DFT results

Li-doped (10^18.6 cm⁻³) SnSe alloyed with 40% SnS and grown at 700 °C with an anion share of 0.9
functional: VASP (PBEsol with hybrid band edges)
remark: in holes, at the solubility limit
log10 of the doping limit in cm⁻³: 20.23